| compound | space group | system | experiment | theory | remark | E_form [eV per atom] |
|---|---|---|---|---|---|---|
| Rb2PtH6 | Fm-3m | - | - | r2SCAN | - | -0.47 |
| SnMoS4 | Pm | - | - | HSE06+D3(BJ) | - | -0.45 |
| ScMnRh2 | P4/mmm | - | - | WC | doubtful: it includes the strain energy of another functional's geometry | -0.58 |
| Sc3RuIn3Sn2 | P-62m, #189 | - | - | r2SCAN | - | -0.51 |
| YF3 | P63/m, #176 | NSP calculation | YF3 (orthorhombic, Pnma): formation enthalpy = -410.7 kcal/mol (298 K) | r2SCAN+rVV10 | - | -4.51 |
| Mg2GeSe4 | Fd-3m | - | - | r2SCAN | - | -0.87 |
| Y3RuZn2 | P4/mmm, #123 | - | - | HSE06 | - | -0.45 |
| Ba2AuGe | P21/m, #11 | - | - | r2SCAN | - | -0.68 |
| CsMnBr3 | P63/mmc | - | - | r2SCAN | - | -1.62 |
| gamma-Nb4N3 | I4/mmm, #139 | - | - | r2SCAN | - | -1.14 |
| CaMg15SnSi7O32 | Cm | - | - | r2SCAN0 | - | -2.96 |
| Ta2W2Ti | C2/m, #12 | - | - | PET-MAD-S 1.6 (machine-learned potential) | - | -0.05 |